crystal, space group, functional, remark, total spin moment [μB/formula unit]
ScIn7, Fm-3m, DFT-r2SCAN, -, 0.00
dolomite-type MgSn(BO3)2, -, DFT-r2SCAN, -, 0.00
Rh3Be2As, P-3m1, DFT-r2SCAN, -, 0.00
orthorhombic Ca3PbTe4, "Pmmm, #47", r2SCAN+rVV10, -, 0.00
tetragonal Pm31MgN31S, "I4mm, #107", DFT-r2SCAN, 4f moments left out, 0.00
monoclinic W2OsRh3, "P2/c, #13", DFT-r2SCAN, -, 0.00
tetragonal YTiGe, "P4/nmm, #129", DFT-r2SCAN, -, 0.47
tetragonal V4CoGa3, "P-4m2, #115", DFT-r2SCAN, the magnetic order is undecided, 1.11
tetragonal SrV2O4, "I41/amd, #141", r2SCAN+U, -, 4.00
rhombohedral GdMgN2, "R-3m, #166", DFT-PBE, -, 6.0
tetragonal CsKAu2Cl6, "I-4m2, #119", HSEsol, -, 0.00
monoclinic BaMnBi2O8, "C2/m, #12", PBE0, another spin order may be lower, 3.0
triclinic Fe2B2O5, "P-1, #2", r2SCAN+D4, in its own antiferromagnetic order, 0.00
monoclinic PtGaAlO5, "P2/m, #10", DFT-r2SCAN, -, 0.00
triclinic GdHf3Ti7AsO24, "P1, #1", DFT-r2SCAN, the magnetic order is undecided, 7.00
Ta4Co3Ir3Al6, C2, DFT-PBEsol, another spin order may be lower, 2.29
monoclinic Bi8TiF6, "P21/m, #11", DFT-r2SCAN, -, 0.00
trigonal Zr2C, "P-3m1, #164", DFT-r2SCAN, -, 0.00
D03 Fe3Al, -, DFT (LDA), -, 3.07
triclinic Hg2SnCl6, "P-1, #2", DFT-r2SCAN, -, 0.00
monoclinic HfTiMoO7, "P21/m, #11", r2SCAN+rVV10, -, 0.00
orthorhombic Ca2TiS4, "Pnma, #62", r2SCAN+rVV10, -, 0.00
monoclinic Ca4Gd3At17, "Cm, #8", DFT-r2SCAN, the magnetic order is undecided, 21.00
orthorhombic Ti6AuGa5, "Immm, #71", DFT-r2SCAN, -, 0.00